At the PBEsol+DMFT at 600 K with a fixed double counting, paramagnetic level, NiPd₅B (Cm) (double counting: fixed, bands: pbesol, kelvin: 600) shows a gap in the paramagnetic DMFT spectral function of 0.0 eV, a largest long-lived local moment along one axis in paramagnetic DMFT of 0.67 μB and a largest instantaneous local magnetic moment along one axis from DMFT of 1.07 μB.
According to r2SCAN+DMFT at 600 K, paramagnetic, Nb₈V₃N₁₂ (R3̄m) (double counting: following, bands: r2scan, kelvin: 600) has a gap in the paramagnetic DMFT spectral function of 0.0 eV and a largest instantaneous local magnetic moment along one axis from DMFT of 1.81 μB.
According to PBEsol+DMFT at 600 K with a fixed double counting, paramagnetic, Ta₂Fe₃Ge (P6₃/mmc) has a gap in the paramagnetic DMFT spectral function of 0.0 eV, a ratio of the DMFT effective mass to the band mass of 2.51, a linear specific-heat coefficient γ (DMFT, per f.u.) of 73.1 mJ/(mol K²), a largest instantaneous local magnetic moment along one axis from DMFT of 2.01 μB and a largest long-lived local moment along one axis in paramagnetic DMFT of 1.04 μB.
According to PBEsol+DMFT at 600 K with a fixed double counting, paramagnetic, Li₂La₂Co₁₅ (R3̄m) has a gap in the paramagnetic DMFT spectral function of 0.0 eV, a ratio of the DMFT effective mass to the band mass of 2.25, a linear specific-heat coefficient γ (DMFT, per f.u.) of 329.9 mJ/(mol K²), a largest instantaneous local magnetic moment along one axis from DMFT of 1.61 μB and a largest long-lived local moment along one axis in paramagnetic DMFT of 0.78 μB.
According to PBEsol+DMFT at 600 K with a fixed double counting, paramagnetic, VCrC (P4/nmm) (double counting: fixed, bands: pbesol, kelvin: 600) has a gap in the paramagnetic DMFT spectral function of 0.0 eV, a ratio of the DMFT effective mass to the band mass of 1.27, a linear specific-heat coefficient γ (DMFT, per f.u.) of 6.7 mJ/(mol K²), a largest long-lived local moment along one axis in paramagnetic DMFT of 0.23 μB and a largest instantaneous local magnetic moment along one axis from DMFT of 1.97 μB.
According to r2SCAN+DMFT at 600 K with a fixed double counting, paramagnetic, V₃MoO₆ (R3) (double counting: fixed, kelvin: 600) has a gap in the paramagnetic DMFT spectral function of 0.0 eV and a largest instantaneous local magnetic moment along one axis from DMFT of 2.27 μB.
At the r2SCAN+DMFT at 600 K with U = 7 eV and a fixed double counting, paramagnetic level, Ni₄Pd₄Cu (I4/mmm) (u: 7.0, double counting: fixed, bands: r2scan, kelvin: 600) shows a gap in the paramagnetic DMFT spectral function of 0.0 eV, a largest long-lived local moment along one axis in paramagnetic DMFT of 0.43 μB and a largest instantaneous local magnetic moment along one axis from DMFT of 1.05 μB.
According to r2SCAN+DMFT at 600 K with a fixed double counting, paramagnetic, Fe₃NiP₂ (P6̄2m) (double counting: fixed, bands: r2scan, kelvin: 600) has a gap in the paramagnetic DMFT spectral function of 0.0 eV, a largest long-lived local moment along one axis in paramagnetic DMFT of 1.00 μB and a largest instantaneous local magnetic moment along one axis from DMFT of 1.95 μB.
At the r2SCAN+DMFT at 600 K with U = 5.7 eV, J = 0.76 eV and a fixed double counting, paramagnetic level, Mo₃Cr (P4/nmm) (u: 5.7, j: 0.76, double counting: fixed, bands: r2scan, kelvin: 600) shows a gap in the paramagnetic DMFT spectral function of 0.0 eV, a ratio of the DMFT effective mass to the band mass of 1.31, a linear specific-heat coefficient γ (DMFT, per f.u.) of 6.8 mJ/(mol K²), a largest long-lived local moment along one axis in paramagnetic DMFT of 0.31 μB and a largest instantaneous local magnetic moment along one axis from DMFT of 2.11 μB.
According to PBEsol+DMFT at 600 K with a fixed double counting, paramagnetic, MnGaAl (Amm2) has a gap in the paramagnetic DMFT spectral function of 0.0 eV, a ratio of the DMFT effective mass to the band mass of 3.20, a linear specific-heat coefficient γ (DMFT, per f.u.) of 28.0 mJ/(mol K²), a largest instantaneous local magnetic moment along one axis from DMFT of 2.36 μB and a largest long-lived local moment along one axis in paramagnetic DMFT of 1.40 μB.
At the r2SCAN+DMFT at 600 K with a fixed double counting, paramagnetic level, MgNbFe₂P₂ (P4/nmm) (double counting: fixed, bands: r2scan, kelvin: 600) shows a gap in the paramagnetic DMFT spectral function of 0.0 eV, a largest long-lived local moment along one axis in paramagnetic DMFT of 0.83 μB and a largest instantaneous local magnetic moment along one axis from DMFT of 1.89 μB.
According to r2SCAN+DMFT at 600 K with a fixed double counting, paramagnetic, TiFeIrSi (F4̄3m) (double counting: fixed, bands: r2scan, kelvin: 600) has a gap in the paramagnetic DMFT spectral function of 0.0 eV, a largest long-lived local moment along one axis in paramagnetic DMFT of 1.11 μB and a largest instantaneous local magnetic moment along one axis from DMFT of 1.84 μB.
According to PBEsol+DMFT at 600 K with a fixed double counting, paramagnetic, V₂Pd₄Cu (Immm) (double counting: fixed, bands: pbesol, kelvin: 600) has a gap in the paramagnetic DMFT spectral function of 0.0 eV, a ratio of the DMFT effective mass to the band mass of 1.64, a linear specific-heat coefficient γ (DMFT, per f.u.) of 25.5 mJ/(mol K²), a largest long-lived local moment along one axis in paramagnetic DMFT of 0.92 μB and a largest instantaneous local magnetic moment along one axis from DMFT of 2.17 μB.
At the PBEsol+DMFT at 600 K with a fixed double counting, paramagnetic level, Ti₁₀Mn₇C₂ (I4/mmm) (double counting: fixed, bands: pbesol, kelvin: 600) shows a gap in the paramagnetic DMFT spectral function of 0.0 eV, a ratio of the DMFT effective mass to the band mass of 1.74, a linear specific-heat coefficient γ (DMFT, per f.u.) of 77.3 mJ/(mol K²), a largest long-lived local moment along one axis in paramagnetic DMFT of 1.27 μB and a largest instantaneous local magnetic moment along one axis from DMFT of 2.36 μB.
According to r2SCAN+DMFT at 600 K with a fixed double counting, paramagnetic, ThMn₃Ni₂ (P6/mmm) (double counting: fixed, kelvin: 600) has a gap in the paramagnetic DMFT spectral function of 0.0 eV, a largest long-lived local moment along one axis in paramagnetic DMFT of 2.95 μB and a largest instantaneous local magnetic moment along one axis from DMFT of 3.26 μB.
At the r2SCAN+DMFT at 600 K with a fixed double counting, paramagnetic level, Nb₂Mn (P4₂/mnm) (double counting: fixed, bands: r2scan, kelvin: 600) shows a gap in the paramagnetic DMFT spectral function of 0.0 eV, a largest long-lived local moment along one axis in paramagnetic DMFT of 1.01 μB and a largest instantaneous local magnetic moment along one axis from DMFT of 2.33 μB.
At the PBEsol+DMFT at 600 K with a fixed double counting, paramagnetic level, NiPd₆In (Fm3̄m) (double counting: fixed, kelvin: 600) shows a gap in the paramagnetic DMFT spectral function of 0.0 eV, a largest long-lived local moment along one axis in paramagnetic DMFT of 0.70 μB and a largest instantaneous local magnetic moment along one axis from DMFT of 1.06 μB.
According to PBEsol+DMFT at 600 K with a fixed double counting, paramagnetic, Ni₅Sb₂ (C2/m) has a gap in the paramagnetic DMFT spectral function of 0.0 eV, a ratio of the DMFT effective mass to the band mass of 1.45, a linear specific-heat coefficient γ (DMFT, per f.u.) of 18.6 mJ/(mol K²), a largest instantaneous local magnetic moment along one axis from DMFT of 0.97 μB and a largest long-lived local moment along one axis in paramagnetic DMFT of 0.10 μB.
According to PBEsol+DMFT at 600 K with a fixed double counting, paramagnetic, Nb3S2 (I4/mmm) has a gap in the paramagnetic DMFT spectral function of 0.0 eV, a ratio of the DMFT effective mass to the band mass of 1.09, a linear specific-heat coefficient γ (DMFT, per f.u.) of 4.6 mJ/(mol K²), an equal-time local moment from DMFT of 1.693 μB and a local magnetic moment at long times in dynamical mean-field theory of 0.08 μB.
According to PBEsol+DMFT at 600 K with a fixed double counting, paramagnetic, α-Ta2C (P-3m1) has a gap in the paramagnetic DMFT spectral function of 0.0 eV, a ratio of the DMFT effective mass to the band mass of 1.06, a linear specific-heat coefficient γ (DMFT, per f.u.) of 1.7 mJ/(mol K²), a largest instantaneous local magnetic moment along one axis from DMFT of 1.64 μB and a largest long-lived local moment along one axis in paramagnetic DMFT of 0.00 μB. Measurements on it find a band gap of 0 eV (a metal, no gap).
At the PBEsol+DMFT at 600 K with a fixed double counting, paramagnetic level, CaFe₄C₃ (P4/mmm) (double counting: fixed, bands: pbesol, kelvin: 600) shows a gap in the paramagnetic DMFT spectral function of 0.0 eV, a ratio of the DMFT effective mass to the band mass of 1.77, a linear specific-heat coefficient γ (DMFT, per f.u.) of 50.1 mJ/(mol K²), a largest long-lived local moment along one axis in paramagnetic DMFT of 0.61 μB and a largest instantaneous local magnetic moment along one axis from DMFT of 1.85 μB.
At the PBEsol+DMFT at 600 K with a fixed double counting, paramagnetic level, CsTi₃Bi₃ (Immm) (double counting: fixed, bands: pbesol, kelvin: 600) shows a gap in the paramagnetic DMFT spectral function of 0.0 eV, a ratio of the DMFT effective mass to the band mass of 1.73, a linear specific-heat coefficient γ (DMFT, per f.u.) of 57.5 mJ/(mol K²), a largest long-lived local moment along one axis in paramagnetic DMFT of 0.89 μB and a largest instantaneous local magnetic moment along one axis from DMFT of 1.80 μB.
At the PBEsol+DMFT at 600 K, paramagnetic level, LiTi₂VN₄ (I4̄m2) (double counting: following, bands: pbesol, kelvin: 600) shows a gap in the paramagnetic DMFT spectral function of 0.0 eV.
At the r2SCAN+DMFT at 600 K with a fixed double counting, paramagnetic level, Ca₂TaCrC₂N₂ (P6₃/mmc) (double counting: fixed, bands: r2scan, kelvin: 600) shows a gap in the paramagnetic DMFT spectral function of 0.0 eV, a ratio of the DMFT effective mass to the band mass of 1.47, a linear specific-heat coefficient γ (DMFT, per f.u.) of 11.3 mJ/(mol K²), a largest long-lived local moment along one axis in paramagnetic DMFT of 0.52 μB and a largest instantaneous local magnetic moment along one axis from DMFT of 1.92 μB.